Simulation summary

## Nb2ZnAl3 in P6_3/mmc, hexagonal
r2SCAN results
formation energy relative to the convex hull: 25 meV atom⁻¹
cohesive energy Ec: 4.59 eV per atom
density of states at the Fermi energy: 0.29 per eV per atom
band value of the electronic specific heat coefficient: 4.02 mJ/(mol K²)
volumetric mass density: 5.96 g/cc

## La4Rh3 in I-43d, cubic
r2SCAN results
formation energy relative to the convex hull: 0.0 meV atom⁻¹
cohesive energy Ec: 5.31 eV per atom
density of states at the Fermi energy: 0.73 per eV per atom
band value of the electronic specific heat coefficient: 12.04 mJ/(mol K²)
volumetric mass density: 7.90 g/cc

## Sc5HfC4 in C2/m, monoclinic
r2SCAN, harmonic, at constant volume results
lattice specific heat at 298 K in the harmonic approximation (r2SCAN): 200 J/(mol K)

## MnNi3Se4 in P-43m, cubic
PBEsol+DMFT results
Sommerfeld coefficient γ: 11.520 mJ/(mol K²)